According to r2SCAN shifted to the HSE06 gap, Ag2CuPdF6 (space group P21/c) has a n at 589 nm along the indicatrix axis 49° from the crystallographic c axis of 1.88, a refractive index n along [010] at λ = 589 nm of 1.91 and a real part of the refractive index at 589 nm with the electric field 17° off the a axis of 1.92.

According to r2SCAN+U, Sr₃Cr₂TiO₉ (strontium chromium titanium oxide) (space group No. 5) has a magnetic moment of 0.00 Bohr magnetons per atom.